First-principles data

rVV10 run on TaZrS3Te (P3m1) finished: energy of formation = -1.09 eV/atom
DFT (r2SCAN) run on GaNbO3 (C2/m) finished: energy of formation = -2.29 eV/atom
DFT (r2SCAN) run on Cu2Zn0.75Fe0.25SnS4 (#121), chemically disordered alloy finished: energy of formation = -0.55 eV/atom
r2SCAN+rVV10 run on Cs2As2Te5 (#2) finished: energy of formation = -0.44 eV/atom
hybrid DFT (HSE06) run on Ba2Ag4Zn2SiGe (#31), 2 + 2 superlattice finished: energy of formation = -0.19 eV/atom
rev-vdW-DF2 run on TiRuAl (#38) finished: energy of formation = -0.40 eV/atom
r2SCAN+U+rVV10 run on KCuNpCl6 (#163) finished: energy of formation = -1.83 eV/atom
DFT (r2SCAN) run on RaSi4O9 (#188) finished: energy of formation = -3.08 eV/atom
DFT (PBEsol) run on TiNbAl2 (#123), 1 + 1 superlattice finished: energy of formation = -0.36 eV/atom
DFT (PBEsol) run on ScCu2Si (#63) finished: energy of formation = -0.50 eV/atom
r2SCAN+U run on CoMnPtO6 (#163) finished: energy of formation = -1.06 eV/atom
PET-OMat-S+D3(BJ) (machine-learned potential) run on Li2BaS2 (P-3m1) finished: energy of formation = -1.72 eV/atom
r2SCAN+rVV10 run on Hf4GeN3 (#194) finished: energy of formation = -1.61 eV/atom
DFT (r2SCAN) run on Mg2Zn3S2Te3 (R3m) finished: energy of formation = -0.89 eV/atom
DFT (r2SCAN) run on TbGa3 (#221) finished: energy of formation = -0.56 eV/atom
DFT (r2SCAN) run on Zr2Pd2Ag (#127) finished: energy of formation = -0.51 eV/atom